Computed values

crystal  symmetry  functional  remark  result
Ti12PdZn3  P4/mmm  r²SCAN  -  electric field gradient Vzz at Pd -2.31 ×10²¹ V/m²; Pd-site field-gradient asymmetry parameter 0.48; Pd quadrupolar coupling constant CQ (absolute value) 36.9 MHz; highest Pd NQR frequency 10.6 MHz
cubic nickel cobalt sulfide (NiCo4S8)  F-43m  r²SCAN  The state that began with all its spins parallel has lost its moments, and lies 3.7 meV per spin above this order in r2SCAN, which is far less than parallel spins do in the model. So its spins don't follow the model, and none of these values can be relied on  Néel temperature TN 48 K; magnon bandwidth W 54 meV
tetragonal Ni2O6Te  P42/mnm  r2SCAN+U  -  modulus of the Ni atomic spin moment with SO coupling 1.20 μ_B; total spin mag. moment incl. SO coupling 2.00 μB per formula unit
monoclinic hafnium iron germanide (Hf2FeGe2)  C2/m  r²SCAN  -  elastic constant C11 244 GPa; elastic constant C12 130 GPa; elastic constant C13 54.2 GPa; elastic constant C22 225 GPa; elastic constant C23 100 GPa; elastic constant C33 279 GPa
monoclinic BrLiO2Te  P21/m  r2SCAN+rVV10  -  E_hull 0.0 meV atom⁻¹; atomization energy per atom 3.64 eV/atom; mass per unit volume 4.80 g/cc; formation energy per atom including spin-orbit coupling -1.366 eV/atom
tetragonal BeCdGe2P4  I-4  r²SCAN  signs depend on the cell's orientation  linear electrooptic coefficient r41 (electronic only) 2.55 pm/V; linear electrooptic coefficient r63 (electronic only) 2.65 pm/V; linear electrooptic coefficient r51 (electronic only) 0.50 pm/V; linear electrooptic coefficient r13 (electronic only) 0.52 pm/V
monoclinic BaLa7Mg5Nb3O24  Cm  r²SCAN  -  energy spacing of the two uppermost valence bands 0.10 eV
LaAuO2  R-3m  r²SCAN  -  total magnetic moment per atom 0.00 Bohr magnetons per atom